rigid-ion Morse (force field) gives SnSi3O8 in C2 a unit-cell volume (24 atoms) of 354.5 Å³. r2SCAN gives RbLaPt4 in R-3m a unit-cell volume (hexagonal axes) of 739.4 Å³ and a number of atoms in the cell of 36. HSE06 predicts that NiCu5SnGe in Pm has a unit-cell volume (Z = 1) of 105.8 Å³. rev-vdW-DF2 gives Pt11GeS24 in R-3 a unit-cell volume (hexagonal axes) of 2002 Å³ and a number of formula units Z of 3. GFN1-xTB (tight binding) predicts that zinc-blende SiGe has a unit-cell volume of 185.1 Å³, a number of atoms in the cell of 8 and a volume per atom of 23.13 Å³. r2SCAN+D3 predicts that 1T-platinum disulfide has a unit-cell volume of 55.59 Å³ and a number of atoms in the cell of 3. LDA predicts that Ni5Al3 in Cmmm has a unit-cell volume (16 atoms) of 175.4 Å³. r2SCAN+rVV10 gives (NH4)2Mo4O13 in P-1 a unit-cell volume of 578.3 Å³ and a number of atoms in the cell of 54. r2SCAN predicts that CsGdBeF6 in P21/m has a unit-cell volume (18 atoms) of 272.2 Å³ and a volume per atom of 15.12 Å³. PBE+D3(BJ) predicts that 1T-SnSe2 in P-3m1 has a unit-cell volume (Z = 1) of 76.77 Å³ and a volume per atom of 25.59 Å³. PBE predicts that Cd6SnSe7 in I4/mmm has a unit-cell volume (28 atoms) of 676.2 Å³. r2SCAN predicts that FeCo2P6 in P21/c has a unit-cell volume (18 atoms) of 230.6 Å³. r2SCAN+U predicts that NaCoZr2F11 in C2/m has a unit-cell volume (Z = 2) of 428.7 Å³. PBE predicts that Ba4CoPd4Si5 in Cmcm has a unit-cell volume (56 atoms) of 1312 Å³. HSE06+D3 predicts that 1T-TiSe2 in P-3m1 has a unit-cell volume of 60.57 Å³ and a number of atoms in the cell of 3. HISS gives TiIrGe in Pnma a unit-cell volume (12 atoms) of 178.6 Å³. r2SCAN predicts that Li2BaGeS4 in I-42m has a unit-cell volume of 361.8 Å³ and a number of formula units Z of 2. PET-OMat-S+D3(BJ) (machine-learned potential) predicts that In2Al2GaP4As in Imm2 has a unit-cell volume (20 atoms) of 452.9 Å³. PBEsol predicts that Ga5AsSb4 in I-4 has a unit-cell volume of 545.2 Å³ and a number of formula units Z of 2. PBEsol+D3(BJ) gives bromine in I4/m a unit-cell volume (16 atoms) of 511.5 Å³. r2SCAN predicts that HfZr3N in Pmn21 has a unit-cell volume of 192.0 Å³ and a number of atoms in the cell of 10. r2SCAN gives YPtAl in P-62m a unit-cell volume of 176.9 Å³ and a number of atoms in the cell of 9. PET-MAD-S 1.6 (machine-learned potential) predicts that L12 Ag3In has a unit-cell volume of 73.76 Å³ and a number of atoms in the cell of 4. OFR2 predicts that RhAu in Fddd has a unit-cell volume of 246.0 Å³ and a number of formula units Z of 8.